Computed values

Crystal, Space group, Method, Remark, Result
monoclinic GeMoO₄, C2/m, HSE06, -, volume of the conventional unit cell (24 atoms) 242.2 Å³
orthorhombic SnSi₇, Pmm2, GFN1-xTB (tight binding), -, volume of the conventional unit cell 183.6 Å³; number of formula units Z 1
TiAl4, I4/m, LDA, -, volume of the conventional unit cell 155.0 Å³; number of formula units Z 2; volume per atom 15.50 Å³
orthorhombic FePI, Pmn2₁, revPBE, -, volume of the conventional unit cell (Z = 2) 114.9 Å³
MgZn2-type Tc₂Zr, -, r2SCAN, -, volume of the conventional unit cell (Z = 4) 204.0 Å³; volume per atom 17.00 Å³
hexagonal Mo₃NbSe₈, P6̄m2, rev-vdW-DF2, -, volume of the conventional unit cell 250.0 Å³; number of atoms in the cell 12
PbSn4Se5, I4/mmm, PBE, -, volume of the conventional unit cell 564.8 Å³; number of formula units Z 2
orthorhombic ordered Ba₀.₂₅Sr₀.₇₅Al₂, Pmm2, r2SCAN, -, volume of the conventional unit cell 308.4 Å³; number of atoms in the cell 12
Mg3ZnSe2Te2, R3m, r2SCAN, -, volume of the conventional unit cell (hexagonal axes) 687.8 Å³; number of formula units Z 3
rhombohedral Ni₄P₃S₅, R3, r2SCAN, -, volume of the conventional unit cell (hexagonal axes) 520.2 Å³; number of formula units Z 3
trigonal Bi₂Mg₂Eu, P3̄m1, r2SCAN+rVV10, -, volume of the conventional unit cell (5 atoms) 153.9 Å³
monoclinic In₅Ag₃, Cm, PBEsol, -, volume of the conventional unit cell (16 atoms) 345.7 Å³
monoclinic Al₂In₂NAs₃, Pm, SevenNet-0 (machine-learned potential), -, volume of the conventional unit cell (8 atoms) 172.9 Å³
tetragonal MgO, P4₂/mnm, LDA, -, volume of the conventional unit cell (8 atoms) 96.15 Å³
monoclinic ZnGeCl₆, C2, rev-vdW-DF2, -, volume of the conventional unit cell (Z = 2) 371.5 Å³
orthorhombic PtSi, Pnma, PBE, -, volume of the conventional unit cell (8 atoms) 122.8 Å³
orthorhombic W₆Ta, Fmmm, GFN1-xTB (tight binding), -, volume of the conventional unit cell (28 atoms) 476.3 Å³
monoclinic Sn₄Cu₃Au, C2/m, PBEsol, -, volume of the conventional unit cell 309.6 Å³; number of formula units Z 2
tetragonal ordered Pd₄Te₀.₅S₀.₅, P4̄, rSCAN, -, volume of the conventional unit cell (10 atoms) 160.0 Å³
monoclinic MoW₂Nb, Pm, PET-MAD-S 1.6 (machine-learned potential), -, volume of the conventional unit cell 65.48 Å³; number of formula units Z 1
triclinic AlGe₃MoN₅, P1̄, r2SCAN, -, volume of the conventional unit cell (20 atoms) 290.2 Å³
cubic Al₂IrLi, Fm3̄m, SCAN, -, volume of the conventional unit cell 212.7 Å³; number of atoms in the cell 16; volume per atom 13.29 Å³
monoclinic Ga₂AlW₆C₃, Cm, HSEsol, -, volume of the conventional unit cell 305.2 Å³; number of formula units Z 2; volume per atom 12.72 Å³
orthorhombic SnMgO₃, Pnma, MACE-MPA-0 (machine-learned potential), -, volume of the conventional unit cell 227.2 Å³; number of atoms in the cell 20; volume per atom 11.36 Å³
corundum-type Lu₂S₃, -, HSE06, -, volume of the conventional unit cell (hexagonal axes) 718.5 Å³; number of atoms in the cell 30
LaIn3, Pm-3m, PET-OMat-S (machine-learned potential), -, volume of the conventional unit cell 110.3 Å³; number of formula units Z 1
monoclinic VBa₂NaO₅, P2₁/m, r2SCAN, -, volume of the conventional unit cell (18 atoms) 298.6 Å³
Mg8CrIr7F48, R-3, r2SCAN, -, "volume of the conventional unit cell (hexagonal axes, 192 atoms) 2381 Å³"
trigonal CdB₂I₈, P3̄m1, SevenNet-l3i5+D3(BJ) (machine-learned potential), doubtful: it relaxed to a cell whose proportions differ from the given one's by over 8%, volume of the conventional unit cell (Z = 1) 428.6 Å³
triclinic C₆H₂₀CoN₂O₁₂, P1̄, r2SCAN+U+rVV10, -, volume of the conventional unit cell (Z = 1) 329.6 Å³
BaCr2As2, I4/mmm, PET-OMat-S (machine-learned potential), not the ground state, volume of the conventional unit cell (10 atoms) 220.8 Å³; volume per atom 22.08 Å³
tetragonal Ni₂SrGe₂, I4/mmm, PBEsol, -, volume of the conventional unit cell (Z = 2) 173.4 Å³